Simulation summary

| compound | symmetry | method | Eu 5d electron count per atom (filled states) | centre of gravity of the occupied Eu 5d states with respect to the Fermi energy [eV] | Eu 4f electron count per atom (filled states) | centre of gravity of the occupied Eu 4f states with respect to the Fermi energy [eV] | Au 5d electron count per atom (filled states) | centre of gravity of the occupied Au 5d states with respect to the Fermi energy [eV] |
|---|---|---|---|---|---|---|---|---|
| orthorhombic Eu2Au3Al4Si2 | Cmmm, orthorhombic | DFT-r2SCAN | 1.8 | -3.02 | 6.8 | -0.37 | 9.5 | -5.90 |